Calculated properties

Task: estimate the DFT-PBE result for TaMoGeSi3 in Amm2.
Answer: cell volume 175.4 Å³, number of formula units Z 2 and volume per atom 14.61 Å³